Computed values

| crystal | symmetry | method | result |
|---|---|---|---|
| rutile GeO2 | P42/mnm | rigid-ion Morse (force field) | unit cell volume 56.43 Å³; number of formula units Z 2; volume per atom 9.404 Å³ |
| NiRu2OsLa2 | C2/m | DFT-PBEsol | unit cell volume (Z = 2) 213.7 Å³ |
| CrSb2 | Pnn2 | DFT-PBEsol | unit cell volume (Z = 2) 131.5 Å³; volume per atom 21.92 Å³ |
| K2NiO4 | Immm | r2SCAN+U | unit cell volume (Z = 2) 254.9 Å³; volume per atom 18.21 Å³ |
| barium digermanide | P-3m1 | SevenNet-l3i5 (machine-learned potential) | unit cell volume 86.73 Å³; number of formula units Z 1 |
| L21 Co2FeGe | - | MACE-MPA-0 (machine-learned potential) | unit cell volume (16 atoms) 188.5 Å³; volume per atom 11.78 Å³ |
| Co2NbYGe2Si2 | Immm | DFT-PBEsol | unit cell volume (Z = 4) 483.5 Å³ |
| SnSb2Te4 | R-3m | r2SCAN+rVV10 | unit cell volume (hexagonal axes, Z = 3) 682.7 Å³; volume per atom 32.51 Å³ |
| Sn2Si2SO7 | Cm | DFT-PBE | unit cell volume (24 atoms) 323.2 Å³ |
| NaAcRe2O6 | Pmma | DFT-r2SCAN | unit cell volume 250.8 Å³; number of atoms in the cell 20; volume per atom 12.54 Å³ |
| AlLa4SbSe2 | P2/m | SevenNet-l3i5 (machine-learned potential) | unit cell volume 252.9 Å³; number of formula units Z 1 |
| wurtzite lithium chloride | - | DFT-r2SCAN | unit cell volume 81.76 Å³; number of formula units Z 2 |
| Hg3Th7 | P6_3mc | DFT (LDA) | unit cell volume (20 atoms) 578.4 Å³ |
| HGaO2 | R3m | DFT-r2SCAN | unit cell volume (hexagonal axes, 12 atoms) 105.6 Å³ |
| InPd5Te | P4/mmm | DFT-r2SCAN | unit cell volume 122.8 Å³; number of atoms in the cell 7 |
| Ti3V3C4 | P3m1 | DFT-HSE06 | unit cell volume 112.1 Å³; number of atoms in the cell 10 |
| In2YCsBrCl5 | P1 | DFT-r2SCAN | unit cell volume (10 atoms) 362.6 Å³; volume per atom 36.26 Å³ |
| NiK3SiO5 | Pc | DFT-r2SCAN | unit cell volume 348.0 Å³; number of atoms in the cell 20 |
| Lu2TiO5 | Pnma | r2SCAN+U | unit cell volume (32 atoms) 409.6 Å³; volume per atom 12.80 Å³ |
| ScLaSi | I4/mmm | DFT-r2SCAN | unit cell volume (12 atoms) 308.3 Å³; volume per atom 25.69 Å³ |
| dilithium selenide | Fm-3m | DFT (LDA) | unit cell volume 201.0 Å³; number of formula units Z 4 |
| CdIn2SiAsP3 | Cm | PET-OMAD-S (machine-learned potential) | unit cell volume (16 atoms) 380.4 Å³ |
| aluminium antimonide | P4/mmm | DFT-PBEsol | unit cell volume (Z = 2) 99.27 Å³ |
| MgZn2O3 | R3 | SevenNet-0 (machine-learned potential) | unit cell volume (hexagonal axes, 36 atoms) 444.6 Å³; volume per atom 12.35 Å³ |